Calculated properties

compound	symmetry	method	rms displacement along one axis at 298 K (Na) [Å]	rms displacement along one axis at 298 K (Se) [Å]	rms displacement along one axis at 298 K (O) [Å]
Na2Se2O7	P-1	r2SCAN meta-GGA	0.146	0.109	0.140